First-principles data

Sm-211 (BaSm$_{2}$CuO$_{5}$)
functional: DFT-PBE
cell volume V (Z = 4): 533.2 Å³

ZnFeSc$_{2}$ (space group P4/mmm)
functional: DFT-r2SCAN
unit cell volume: 70.80 Å³
number of atoms in the cell: 4
volume per atom: 17.70 Å³

orthorhombic In$_{2}$GaAlAs$_{4}$ (space group Pmm2)
functional: PET-MAD-S 1.6 (machine-learned potential)
volume of the conventional unit cell: 204.4 Å³
number of formula units Z: 1
volume per atom: 25.54 Å³

ZrAu2Al (space group Fm-3m)
functional: PET-MAD-S 1.6 (machine-learned potential)
unit-cell volume (Z = 4): 291.3 Å³

AuRb$_{2}$Cl (space group P4/mmm)
functional: DFT-HSE06
unit cell volume (Z = 1): 136.3 Å³

ZnGePAs (space group R3m)
functional: N12
cell volume V (hexagonal axes): 253.4 Å³
number of atoms in the cell: 12

AlZn$_{2}$Y$_{3}$Mg$_{3}$ (space group P-62m)
functional: DFT-r2SCAN
volume of the conventional unit cell (9 atoms): 207.7 Å³

BaPdSnBi (space group Cmcm)
functional: r2SCAN+rVV10
volume of the conventional unit cell: 463.8 Å³
number of atoms in the cell: 16

TiZrClF$_{5}$ (space group I4mm)
functional: DFT-PBEsol
remark: not the ground state
cell volume: 294.8 Å³
number of formula units Z: 2

ZrTaC$_{2}$ (space group P4/mmm)
functional: DFT (LDA)
volume of the conventional unit cell (4 atoms): 46.13 Å³

PbAgSm (space group P6$_{3}$mc)
functional: PET-OMat-S (machine-learned potential)
volume of the conventional unit cell (6 atoms): 157.2 Å³

tetrahedrite Cu$_{12}$Sb$_{4}$S$_{13}$
functional: DFT-r2SCAN
unit cell volume (58 atoms): 1093 Å³
volume per atom: 18.85 Å³